According to PBEsol, CdAl4P4Te (R3m) (uniaxial strain ε = +2% along [11-20]) (remark: without LO-TO splitting) has a maximum zone-center phonon frequency (no LO-TO splitting) of 439 1/cm.

At the PBEsol level, ZnCdCl4 (P222_1) (remark: without LO-TO splitting) shows a maximum zone-center phonon frequency (no LO-TO splitting) of 298 1/cm.

At the r2SCAN level, Ag3(SeO4)F (P-43m) (remark: without LO-TO splitting) shows a maximum zone-center phonon frequency (no LO-TO splitting) of 813 1/cm.

At the r2SCAN level, CaTa2O6 (P-31m) (remark: without LO-TO splitting) shows a maximum zone-center phonon frequency (no LO-TO splitting) of 760 1/cm.

At the PET-MAD-S 1.6 (machine-learned potential) level, Ta3In (P4/mmm) (-2.4% biaxial strain parallel to (100)) (remark: without LO-TO splitting) shows a maximum zone-center phonon frequency (no LO-TO splitting) of 184 1/cm.

According to r2SCAN, AgZn2WO6 (P1) (remark: without LO-TO splitting) has a maximum zone-center phonon frequency (no LO-TO splitting) of 873 1/cm.

At the r2SCAN level, Si4C3Ge (I-42m) (+0.5% uniaxial strain along [110]) (remark: without LO-TO splitting) shows a maximum zone-center phonon frequency (no LO-TO splitting) of 730 1/cm.

According to r2SCAN, KIn(SeO3)2 (Pnma) (remark: without LO-TO splitting) has a maximum zone-center phonon frequency (no LO-TO splitting) of 850 1/cm.

At the PBEsol level, MgCuNi2C (P4/mmm) (remark: without LO-TO splitting) shows a maximum zone-center phonon frequency (no LO-TO splitting) of 627 1/cm.

According to PBEsol, Cu5Al (Cmmm) (remark: without LO-TO splitting) has a maximum zone-center phonon frequency (no LO-TO splitting) of 302 1/cm.

At the PBEsol level, Pt2Si (I4/mmm) (+2.4% biaxial strain in the (100) plane) (remark: without LO-TO splitting) shows a maximum zone-center phonon frequency (no LO-TO splitting) of 330 1/cm.

According to LDA, CaBi2ZrO6 (R3) (remark: without LO-TO splitting) has a maximum zone-center phonon frequency (no LO-TO splitting) of 649 1/cm.

At the r2SCAN+D3(BJ) level, As4Se2S (R-3m) (pressure: 1.5 GPa) (remark: without LO-TO splitting) shows a maximum zone-center phonon frequency (no LO-TO splitting) of 292 1/cm.

According to r2SCAN, Zr2(PO4)2(SO4) (Cc) (remark: without LO-TO splitting) has a maximum zone-center phonon frequency (no LO-TO splitting) of 1260 1/cm.

According to HSE06, Cs5AuO2Se (P4/mmm) (at the lattice parameters of Cs5AuO2Te) (remark: without LO-TO splitting) has a maximum zone-center phonon frequency (no LO-TO splitting) of 567 1/cm.

At the PET-OMat-S (machine-learned potential) level, CoGe2 (Cmce) (remark: without LO-TO splitting) shows a maximum zone-center phonon frequency (no LO-TO splitting) of 273 1/cm.